r2SCAN meta-GGA predicts that Ga2 Nb1 V3 (space group C2/m) has a convex hull distance ΔE_hull of 121 meV per atom, a cohesion energy of 4.56 eV atom⁻¹, a density of states at the Fermi level of 0.55 per eV per atom, a bare Sommerfeld coefficient of 7.86 mJ/(mol K²) and a mass density of 7.31 g/cc. PBEsol+DMFT predicts that Fe1 Rh2 S4 (space group P-1) (+2% [001] uniaxial strain, lateral dimensions fixed) has a Sommerfeld coefficient of 22.246 mJ/(mol K²). r2SCAN meta-GGA gives Y2PtGa10 (space group I4/mmm) a convex hull distance ΔE_hull of 33 meV per atom, a cohesion energy of 3.74 eV atom⁻¹, a density of states at the Fermi level of 0.21 per eV per atom, a bare Sommerfeld coefficient of 6.2 mJ/(mol K²), a mass density of 7.25 g/cc and a formation energy per atom including spin-orbit coupling of -0.486 eV atom⁻¹. r2SCAN meta-GGA gives Cu2 Pd1 Pt3 (space group P-3m1) a convex hull distance ΔE_hull of 7 meV per atom, a cohesion energy of 4.96 eV atom⁻¹, a density of states at the Fermi level of 0.78 per eV per atom, a bare Sommerfeld coefficient of 11.04 mJ/(mol K²), a mass density of 16.05 g/cc and a formation energy per atom including spin-orbit coupling of -0.130 eV atom⁻¹. r2SCAN meta-GGA predicts that Cs1 Mo2 O8 Sc1 (space group P-3m1) has a S_vib(50 K) of 47 J/(mol K), a S_vib(100 K) of 114 J/(mol K), a S_vib(200 K) of 227 J/(mol K), a S_vib(298 K) of 311 J/(mol K), a S_vib(600 K) of 487 J/(mol K) and a S_vib(1000 K) of 631 J/(mol K). r2SCAN meta-GGA gives Co8RuS8 (space group Fm-3m) a heat capacity at constant volume (50 K) of 41 J/(mol K), a heat capacity at constant volume (100 K) of 153 J/(mol K), a heat capacity at constant volume (200 K) of 303 J/(mol K), a heat capacity at constant volume (298 K) of 360 J/(mol K), a heat capacity at constant volume (600 K) of 406 J/(mol K) and a heat capacity at constant volume (1000 K) of 418 J/(mol K). r2SCAN meta-GGA gives Hf1 Mo1 Ta1 (space group Imma) a convex hull distance ΔE_hull of 13 meV per atom, a cohesion energy of 6.77 eV atom⁻¹, a density of states at the Fermi level of 0.98 per eV per atom, a bare Sommerfeld coefficient of 6.96 mJ/(mol K²), a mass density of 13.38 g/cc and a formation energy per atom including spin-orbit coupling of -0.123 eV atom⁻¹. PBEsol+DMFT gives Co3NiPt4 (space group P1) a Sommerfeld coefficient of 145.76 mJ/(mol K²). r2SCAN meta-GGA gives Ag1 Sb1 (space group C2/m) a convex hull distance ΔE_hull of 111 meV per atom, a cohesion energy of 2.60 eV atom⁻¹, a density of states at the Fermi level of 0.28 per eV per atom, a bare Sommerfeld coefficient of 1.32 mJ/(mol K²), a mass density of 7.83 g/cc and a formation energy per atom including spin-orbit coupling of 0.114 eV atom⁻¹. r2SCAN meta-GGA gives Mg1 Y7 (space group Fm-3m) a convex hull distance ΔE_hull of 102 meV per atom, a cohesion energy of 3.74 eV atom⁻¹, a density of states at the Fermi level of 1.40 per eV per atom, a bare Sommerfeld coefficient of 26.40 mJ/(mol K²) and a mass density of 4.19 g/cc. PBEsol+DMFT gives Ta2MoGa2 (space group P4/mbm) a Sommerfeld coefficient of 3.765 mJ/(mol K²). r2SCAN+rVV10 predicts that amorphous B35C57Si8 (density 2.946 g/cm³) (remark: a learned potential made the glass; the glass is under strong stress) has a vibrational contribution to the entropy at 300 K of 0.750 k_B per atom and a vibrational zero-point energy of 140 meV per atom. r2SCAN meta-GGA predicts that Mn4 P3 (space group C2/m) has a convex hull distance ΔE_hull of 2 meV per atom, a cohesion energy of 3.85 eV atom⁻¹, a density of states at the Fermi level of 0.42 per eV per atom, a bare Sommerfeld coefficient of 7.00 mJ/(mol K²) and a mass density of 5.46 g/cc. r2SCAN meta-GGA gives La6Mg2CoN (space group I4/m) a convex hull distance ΔE_hull of 99 meV per atom, a cohesion energy of 3.95 eV atom⁻¹, a density of states at the Fermi level of 1.08 per eV per atom, a bare Sommerfeld coefficient of 25.5 mJ/(mol K²) and a mass density of 5.26 g/cc. r2SCAN meta-GGA gives Pt1 Rh6 (space group C2/m) a convex hull distance ΔE_hull of 0.0 meV per atom, a cohesion energy of 5.49 eV atom⁻¹, a density of states at the Fermi level of 1.31 per eV per atom, a bare Sommerfeld coefficient of 21.56 mJ/(mol K²), a mass density of 13.83 g/cc and a formation energy per atom including spin-orbit coupling of -0.018 eV atom⁻¹. PBEsol+DMFT predicts that Ir3 La1 Ni2 (space group P6/mmm) has a Sommerfeld coefficient of 14.172 mJ/(mol K²).